Simulation summary

Calculations on Li3SO4F (P-43m, #215) with SevenNet-l3i5 (machine-learned potential) yield a unit cell volume (Z = 1) of 92.88 Å³.